When Cu1 Pd2 Pt1 (Cmmm) is calculated with r2SCAN, the enthalpy of formation is -0.10 eV/atom.